First-principles data

When P-3m1 PdTe2(0001) on Pm-3m YMg(111) is calculated with r2SCAN+rVV10, the work of separation is 2.83 J/m², the shortest distance across is 2.80 Å and the contact potential is 2.09 eV. We ran r2SCAN+rVV10 on orthorhombic Sc2Te3 (001) with a cubic SrF2 (110) overlayer and found that its work of separation is 0.63 J/m², its shortest distance across is 1.95 Å and its interface dipole is -2.57 eV. When monoclinic As2S3 (010) with a cubic SrF2 (110) overlayer is calculated with r2SCAN+rVV10, the work of separation is 0.394 J/m², the shortest distance across is 2.69 Å and the interface dipole is -0.627 eV. We ran r2SCAN+rVV10 on P63mc GaN(0001)A on P63/mmc InGaO3(0001) and found that its work of separation is 2.64 J/m², its shortest distance across is 1.79 Å and its interface dipole is -0.20 eV. We ran r2SCAN+rVV10 on cubic LaAlO3 (110) with a bcc Cr (110) overlayer (remark: this method failed a lab check: work of separation) and found that its work of separation is 2.13 J/m². When Pca21 PtGeSe(010) on C2/m Ga2O3(100), fit 2 is calculated with r2SCAN+rVV10, the work of separation is 0.430 J/m², the shortest distance across is 2.86 Å and the interface dipole is -0.417 eV. We ran r2SCAN+rVV10 on monoclinic La2SiO5 (100) with a cubic MgS (100) overlayer and found that its work of separation is 0.95 J/m², its shortest distance across is 2.00 Å and its interface dipole is 1.63 eV. We ran r2SCAN+rVV10 on P-3m1 SiTe2(0001) on P63/mcm Ti5Si3(0001) and found that its work of separation is 2.53 J/m², its shortest distance across is 2.65 Å and its contact potential is 1.94 eV. We ran r2SCAN+rVV10 on cubic BeSe (110) with a tetragonal Nb5Se4 (110) overlayer (remark: this method failed a lab check: work of separation) and found that its work of separation is 0.427 J/m². When Fm-3m Co2FeGa(111) on P-3m1 La2O2Se(0001) is calculated with r2SCAN+rVV10 (remark: this method failed a lab check: work of separation), the work of separation is 1.60 J/m². When rhombohedral NiCl2 (0001) with a chalcopyrite MgGeAs2 (001) overlayer is calculated with r2SCAN+rVV10, the work of separation is 0.248 J/m², the shortest distance across is 2.55 Å and the interface dipole is -0.690 eV. When tetragonal CuInSe2 (110) with a cubic KBr (110) overlayer is calculated with r2SCAN+rVV10, the work of separation is 0.351 J/m², the shortest distance across is 2.71 Å and the interface dipole is -1.63 eV.